DFT results

- Y₃Zr₂N₄ in P-3m1: r2SCAN+rVV10 wavelength at the reflectance minimum 390 nm, reflectance R(λ_dip) 14 %
- Ti5N2 in C2/c: r2SCAN net magnetization 0.00 μ_B/atom